Q: What does HSE06+D3(BJ) give for TaWMo2S8 (P3m1, trigonal)?
A: The volume is 17 Å³/atom.